Computed values

* KNaCaSn (F-43m): DFT (PBEsol) average volume per atom 30.1 Å3/atom
* KRhUSe3 (Cmcm): r2SCAN+rVV10 average volume per atom 24.9 Å3/atom